Zr₅Sb₃S [P6₃/mcm, No. 193] was studied in GGA-PBEsol, where its formation energy equals -1.06 eV per atom.
RuPuB₄ [Cmmm, No. 65] was studied in r²SCAN (remark: not the ground state), where its formation energy equals -0.64 eV per atom.
Within AM05, AgCdTi₄ [P4/mmm, No. 123] is found to have a formation energy of -0.08 eV per atom.
Ni₈PtPdCo₂ [C2/m, No. 12] was studied in LDA (remark: doubtful: it includes the strain energy of another functional's geometry), where its formation energy equals 0.03 eV per atom.
Bi₂IrSc₆ [P6̄2m, No. 189] was studied in r²SCAN, where its formation energy equals -0.73 eV per atom.
ZnBa₂ [I4/mmm, No. 139] was studied in vdW-DF3-opt2, where its formation energy equals -0.18 eV per atom.
Within GGA-PBEsol, Rh3Co4Ni [Pmm2] is found to have a formation energy of 0.06 eV per atom.
Within r2SCAN0, PbCl2-type ThS₂ [Pnma, No. 62] is found to have a formation energy of -2.45 eV per atom. Measurements on it find a formation enthalpy of -626.3 kJ/mol (298 K).
Within r2SCAN+rVV10, Ag₃K₂CsSb₂ [R3̄m, No. 166] is found to have a formation energy of -0.42 eV per atom.
Zn3SnS4 [I-42m] was studied in PET-OMat-S (machine-learned potential), where its formation energy equals -0.60 eV per atom.
Within r²SCAN, GaCu₃O₃ [R3̄m, No. 166] is found to have a formation energy of -1.03 eV per atom.
Li2BaSnTe4 [I-42m] was studied in r2SCAN+rVV10, where its formation energy equals -1.06 eV per atom.
NiRb₂O₂ [I4/mmm, No. 139] was studied in r2SCAN+U, where its formation energy equals -1.25 eV per atom.
AlCo₃ [Fm3̄m, No. 225] was studied in MACE-MPA-0 (machine-learned potential), where its formation energy equals -0.21 eV per atom.
PbYbF5 [C2/c] was studied in r²SCAN, where its formation energy equals -3.47 eV per atom.
In₂Cu₃Sb₄ [P3, No. 143] was studied in r2SCAN+rVV10, where its formation energy equals -0.04 eV per atom.
In₂Cu₄TiHf [P4/mmm, No. 123] was studied in LDA, where its formation energy equals -0.18 eV per atom.
RbCsGeI₄ [I4mm, No. 107] was studied in r2SCAN+rVV10, where its formation energy equals -1.13 eV per atom.
HgCdGe₂P₃As [P1, No. 1] was studied in GGA-PBEsol, where its formation energy equals -0.03 eV per atom.
Within r²SCAN, RbK2IF8 [I-4m2] is found to have a formation energy of -2.33 eV per atom.
PbGe2 [I41/amd] was studied in GGA-PBEsol, where its formation energy equals 0.23 eV per atom.
Within r²SCAN, SrIn(PO4)2 [C2/m] is found to have a formation energy of -2.41 eV per atom.
ZrHfS [P3m1, No. 156] was studied in r²SCAN, where its formation energy equals -1.19 eV per atom.
Within r²SCAN, Na₂CaSiSTe₃ [Cm, No. 8] is found to have a formation energy of -1.08 eV per atom.